Task: estimate the r2SCAN result for C₆H₆GaIO₂ [P1̄, no. 2].
Answer: mean electron mass 2.62 electron masses

Q: What does r2SCAN+U+rVV10 give for VNp₂Cl₈ [C2/m, no. 12]?
A: The mean electron mass is 41.00 electron masses.

Q: What does TM give for La2PbSnO6 [R-3]?
A: The mean electron mass is 0.94 electron masses.

Task: estimate the r2SCAN result for ZnCaPF [P4/nmm, no. 129].
Answer: mean electron mass 0.29 electron masses

Q: What does r2SCAN+U give for MnTlNa₂F₈ [C2/m, no. 12]?
A: The mean electron mass is 3.90 electron masses.

Q: What does r2SCAN give for Zn3In2Se6 [R3]?
A: The mean electron mass is 0.14 electron masses.

Task: estimate the r2SCAN result for RhCaBa₂O₆ [Fm3̄m, no. 225].
Answer: mean electron mass 1.00 electron masses

Task: estimate the r2SCAN+rVV10 result for PdPbBr₆ [C2/c, no. 15].
Answer: mean electron mass 1.60 electron masses

Q: What does r2SCAN give for cubic Pb2ScTaO6 [Fm-3m]?
A: The mean electron mass is 0.30 electron masses.

Task: estimate the r2SCAN result for TiTlKF₆ [P312, no. 149].
Answer: mean electron mass 24.00 electron masses

Task: estimate the r2SCAN+rVV10 result for BeAgKBr₄ [P2₁/m, no. 11].
Answer: mean electron mass 0.39 electron masses

Q: What does TASK give for NbTaK₂O₆ [Cm, no. 8]?
A: The mean electron mass is 0.66 electron masses.

Q: What does r2SCAN give for NdScNpO6 [P-31c]?
A: The mean electron mass is 20.00 electron masses.

Task: estimate the r2SCAN result for Cs2Hg3Zr2S8 [P-1] (remark: doubtful).
Answer: mean electron mass 0.54 electron masses

Q: What does r2SCAN+rVV10 give for PuTlRbSe₃ [P2₁/m, no. 11]?
A: The mean electron mass is 9.70 electron masses.

Q: What does r2SCAN+rVV10 give for Na2MnHf2Te6 [C2/m]?
A: The mean electron mass is 0.69 electron masses.

Q: What does PBEsol+SOC give for NaHSe [C2, no. 5]?
A: The mean electron mass is 0.36 electron masses.

Q: What does HSE06 give for ZrGeO₄ [P4/nbm, no. 125] (-1% biaxial strain in the (001) plane)?
A: The mean electron mass is 1.05 electron masses.

Q: What does r2SCAN give for Fe₂KSe₃ [Cmcm, no. 63]?
A: The mean electron mass is 4.80 electron masses.

Task: estimate the r2SCAN result for AlGaIn₆N₈ [P3m1, no. 156] (+2.4% biaxial strain in the (0001) plane).
Answer: mean electron mass 0.07 electron masses

Task: estimate the r2SCAN+rVV10 result for TiCs₂Se₃ [C2/m, no. 12].
Answer: mean electron mass 5.00 electron masses

Task: estimate the r2SCAN result for Ge₈S₃Se₄Te [R3m, no. 160] (remark: doubtful: the gap is so narrow that the bands may be inverted).
Answer: mean electron mass 0.25 electron masses

Q: What does r2SCAN+rVV10 give for BiNpCl6 [R-3]?
A: The mean electron mass is 13.00 electron masses.

Task: estimate the r2SCAN+rVV10 result for PbSr₄Cl₁₀ [I4/m, no. 87].
Answer: mean electron mass 1.80 electron masses

Q: What does r2SCAN+D4 give for Cd₄BeS₅ [I4̄, no. 82]?
A: The mean electron mass is 0.19 electron masses.

Q: What does LDA give for AlGa₄In₃P₈ [Pm, no. 6] (+2.25% shear strain between [100] and [010])?
A: The mean electron mass is 0.11 electron masses.

Q: What does rev-vdW-DF2 give for WScN₃ [Pm, no. 6]?
A: The mean electron mass is 0.28 electron masses.

Task: estimate the r2SCAN result for VLi₂HO₂ [P3̄m1, no. 164].
Answer: mean electron mass 6.40 electron masses

Q: What does r2SCAN give for WCaN₃ [C2/m, no. 12]?
A: The mean electron mass is 1.20 electron masses.

Q: What does r2SCAN+U give for Ti₅Ca₃O₁₂ [C2/c, no. 15]?
A: The mean electron mass is 6.80 electron masses.

Q: What does HSE06 give for InAl5P2As4 [P3m1] (at 1.5 GPa)?
A: The mean electron mass is 0.33 electron masses.

Task: estimate the r2SCAN result for TlPdZrLi [F4̄3m, no. 216].
Answer: mean electron mass 0.86 electron masses